DFT results

Ba4B2ON4 [Cmce], N on O's site; r2SCAN with HSE06 band edges (remark: further charges may be stable); free-to-bound emission linewidth at 300 K (electron capture in charge state 0): 0.47 eV
Rb2Cu2TiS4 [P42/mcm], S vacancy; r2SCAN with HSE06 band edges (remark: further charges may be stable); spectral width of the emission at T = 300 K (h⁺ capture, initial q = 0): 0.39 eV